Computed values

Task: estimate the HSE06 result for Na₃TbEr₂Te₆ (C2/m) (remark: 4f levels left out).
Answer: computed band gap 1.79 eV

Task: estimate the r2SCAN result for LaRhPd₂Ga₄ (R3̄m).
Answer: mean Bader charge (La) 1.50 e, mean Bader charge (Rh) -0.69 e, mean Bader charge (Pd) -0.80 e and mean Bader charge (Ga) 0.20 e

Task: estimate the HSE06 result for interstitial N in amorphous ZrSiO4 (mean over sites) (remark: this method missed its lab check; a learned potential made the glass).
Answer: vertical level above valence band (charge -3 to -2) 1.67 eV and vertical level below conduction band (charge -3 to -2) 3.90 eV

Task: estimate the r²SCAN+U result for SnV₃O₈ (Cm).
Answer: bulk over shear modulus 2.79, longitudinal sound speed 7.31 km/s, transverse sound speed 3.60 km/s, mean sound speed 4.04 km/s, Debye temperature 523 K and minimum lattice thermal conductivity 1.5 W/(m K)

Task: estimate the r2SCAN result for LaPdAl₄Ge₂ (R3̄m) (remark: metallic, and in good metals electrons carry most of the heat).
Answer: bulk over shear modulus 1.73, longitudinal sound speed 5.55 km/s, transverse sound speed 3.17 km/s, mean sound speed 3.52 km/s, Debye temperature 384 K and minimum lattice thermal conductivity 0.89 W/(m K)

Q: What does r2SCAN give for Sc₄InC₂As (P6̄m2)?
A: The mean Bader charge (Sc) is 1.67 e, the mean Bader charge (In) is -1.03 e, the mean Bader charge (C) is -2.21 e and the mean Bader charge (As) is -1.23 e.

Task: estimate the r²SCAN with HSE06 band edges result for the Mg_Be defect in Be₂PN₃ (Cmc2₁) (remark: further charges may be stable).
Answer: unpaired electrons (charge +1) 1 and unpaired electrons (charge 0) 0.00

Q: What does r2SCAN give for Ni₃Pt₅Si₄ (I4̄2m) (I4̄2m-type order, 58% pairs of dissimilar atoms)?
A: The formation energy is -0.62 eV/atom.